Computed values

LaPd₂ in I4/mmm by r²SCAN -> total spin moment 0.00 μB/formula unit
Zr₃PdAl₃Si₂ in P6̄2m by r²SCAN -> total spin moment 0.49 μB/formula unit
InGaN₂ in Pna2₁ by r²SCAN -> total spin moment 0.00 μB/formula unit
Fe2CoSi in C2/m by DFT-LDA (remark: another spin order may be lower) -> total spin moment 4.76 μB/formula unit
V3Ag3B in Fd-3m by GGA-PBE -> total spin moment 0.00 μB/formula unit
KTa₂Te₄ in C2/m by r²SCAN -> total spin moment 0.00 μB/formula unit
NiSnF₆ in R3̄ by HSE (remark: other calculations of this phase find no net moment) -> total spin moment 2.0 μB/formula unit
Y₂SiS in I4₁/amd by r²SCAN -> total spin moment 0.00 μB/formula unit
GdBi₂O₄Br in P4/mmm by GGA-PBE (remark: other calculations of this phase find no net moment) -> total spin moment 7.00 μB/formula unit
Sr₂LaScO₅ in P2₁2₁2₁ by r²SCAN -> total spin moment 0.00 μB/formula unit
MnCoAs in F4̄3m by r²SCAN -> total spin moment 3.0 μB/formula unit
ZnTeO4 in P21/c by r²SCAN -> total spin moment 0.00 μB/formula unit